Simulation summary

| Compound | Symmetry | Theory | Result |
|---|---|---|---|
| NpCm2O6 | #164 | r2SCAN shifted to the HSE06 gap | calculated absorption onset energy minus bandgap 0.00 eV; direct optical absorption onset E_onset at 10 μm⁻¹ 2.02 eV; optical absorption coefficient for vertical transitions at a wavelength of 589 nm 22 per μm; ideal solar cell efficiency for a 0.5 μm thick absorber with direct absorption only 23.0 % |
| Mo2WSe2S4 | #156 | r2SCAN+rVV10 shifted to the HSE06 gap | calculated absorption onset energy minus bandgap 0.78 eV; direct optical absorption onset E_onset at 10 μm⁻¹ 2.16 eV; ideal solar cell efficiency for a 0.5 μm thick absorber with direct absorption only 13.4 % |